1. KNaZrCl6 (I-4): LDA hole eff. mass (directional harmonic avg.) 1.234 m_0, highest Γ-point phonon frequency of the simulation cell 341.3 1/cm
2. C20H15OPS2 (No. 2): r2SCAN+rVV10 shifted to the HSE06 gap refractive index at 589 nm for light polarized at 32° to b 1.80, n (λ = 589 nm, E at 18° to a) 2.04, n(589 nm) at 33° from c 2.18